Computed values

When C4H8Cl4N3O2P3 (Cc) is calculated with r2SCAN+rVV10, the mean Bader effective charge Q_B of C is 0.21 e, the mean Bader effective charge Q_B of H is 0.04 e, the mean Bader effective charge Q_B of P is 3.48 e, the mean Bader effective charge Q_B of O is -1.37 e, the mean Bader effective charge Q_B of N is -2.14 e and the mean Bader effective charge Q_B of Cl is -0.62 e.
We ran DFT-r2SCAN on Nb2GeB (P63/mmc) and found that its mean Bader effective charge Q_B of Nb is 1.23 e, its mean Bader effective charge Q_B of Ge is -0.86 e and its mean Bader effective charge Q_B of B is -1.59 e.
We ran r2SCAN+U on strontium dysprosium molybdenum oxide (Sr2DyMoO6) (P21/c) and found that its mean Bader effective charge Q_B of Sr is 1.62 e, its mean Bader effective charge Q_B of Dy is 2.15 e, its mean Bader effective charge Q_B of Mo is 2.67 e and its mean Bader effective charge Q_B of O is -1.34 e.
We ran r2SCAN+U+rVV10 on nickel cobalt chloride (Ni2CoCl6) (C2/m) and found that its mean Bader effective charge Q_B of Ni is 1.16 e, its mean Bader effective charge Q_B of Co is 1.26 e and its mean Bader effective charge Q_B of Cl is -0.60 e.